Simulation summary

* Cu3MgFe4O12 (Im-3): r2SCAN+U wavelength (dip in reflectance) 550 nm, reflectance (dip in reflectance) 25 %
* Mg5NiCu4 (P4/mmm): DFT (r2SCAN) wavelength (dip in reflectance) 660 nm, reflectance (dip in reflectance) 70 %